Formula, Symmetry, Functional, Total spin moment per formula unit [μB]
BaCa2Ga2, "C2/m, No. 12", r2SCAN, 0.48